DFT results

Crystal & Space group & System & Method & Electronic heat capacity coefficient γ [mJ/(mol K²)] & experiment \\
\hline
gamma-trititanium pentoxide (Ti3O5) & - & - & PBEsol+DMFT & 17.560 & - \\
TaMn2B & Cmcm, No. 63 & - & PBEsol+DMFT & 7.476 & - \\
epsilon-iron (Fe) & - & - & PBEsol+DMFT & 4.236 & Fe (Im-3m): Sommerfeld coefficient 4.98 mJ/(mol K²) (low temperature, low-temperature heat capacity) \\
HfFe4Pd & F-43m, No. 216 & shear strain of +2.25% between the [110] and [001] directions & PBEsol+DMFT & 175.38 & - \\
Hf2TiNi2 & Immm & - & PBEsol+DMFT & 13.235 & - \\
MnAl3 & P42/mnm & -0.8% biaxial strain in the (001) plane & PBEsol+DMFT & 17.968 & - \\
HfNbCS & P-6m2, No. 187 & - & PBEsol+DMFT & 3.444 & - \\
W2Mo & Cmcm, No. 63 & - & PBEsol+DMFT & 3.648 & - \\